{"formula": "NiHf(BO3)2", "sg": "C2/c", "xc": "r2SCAN+U", "computed direct band gap [eV]": 4.26, "computed electronic band gap Eg with SOC included [eV]": 4.26}
{"formula": "TlIn4Cl5", "sg": "I4/m", "xc": "HSE06", "computed direct band gap [eV]": 1.98, "computed electronic band gap Eg with SOC included [eV]": 1.91, "computed lowest direct bandgap including spin-orbit interaction [eV]": 1.91}